{"formula": "type-B CoSi₂(111)/Si(111) contact with Pt dopant on the interfacial Co site", "case": "1.95×10¹⁴ cm⁻²", "xc": "HSE", "remark": "an idealized interface; the same calculation in r2SCAN failed its lab check", "ΔSBH for electrons (doped − undoped) [eV]": -0.18}
{"formula": "ScSi(010)/Si(001) interface with B substituted for Si", "case": "1.69×10¹⁴ cm⁻²", "xc": "r²SCAN", "remark": "another sort of site lies lower; a nearly equal site gives another shift; the Fermi level reaches a band edge; a lone dopant may differ; an idealized interface; this method failed its lab check", "ΔSBH for electrons (doped − undoped) [eV]": 0.10}
{"formula": "PdSi(001)/Si(111) interface with As substituted for Si", "case": "0.65×10¹⁴ cm⁻²", "xc": "r²SCAN", "remark": "an idealized interface; this method failed its lab check", "ΔSBH for electrons (doped − undoped) [eV]": 0.01}
{"formula": "Si(001)/TiN(001) heterointerface with Ga atoms occupying Si sites", "case": "1.35×10¹⁴ cm⁻²", "xc": "HSE", "remark": "a coarse k-mesh; an idealized interface; the same calculation in r2SCAN failed its lab check", "ΔSBH for electrons (doped − undoped) [eV]": 0.15}
{"formula": "As in place of Si at the interface of Ti5Si3(0001) on Si(111)", "case": "0.65×10¹⁴ per cm²", "xc": "r²SCAN", "remark": "another sort of site lies lower; an idealized interface; this method failed its lab check", "ΔSBH for electrons (doped − undoped) [eV]": -0.01}
{"formula": "MoSi₂(110)/Si(001) interface with Se substituted for Si", "case": "1.12×10¹⁴ cm⁻²", "xc": "HSE", "remark": "an idealized interface; the same calculation in r2SCAN failed its lab check", "ΔSBH for electrons (doped − undoped) [eV]": -0.45}
{"formula": "chlorine at an interfacial interstitial position in the MoSi₂(110)/Si(111) contact", "case": "1.95×10¹⁴ cm⁻²", "xc": "r²SCAN", "remark": "another sort of site lies lower; a nearly equal site gives another shift; a lone dopant may differ; an idealized interface; this method failed its lab check", "ΔSBH for electrons (doped − undoped) [eV]": 0.09}
{"formula": "Te-for-As substitution at the Pd/GaAs interface, Pd(001) on GaAs(001)", "case": "1.56×10¹⁴ cm⁻²", "xc": "r²SCAN", "remark": "a lone dopant may differ; an idealized interface; this method failed its lab check on Si and Ge", "ΔSBH for electrons (doped − undoped) [eV]": -0.11}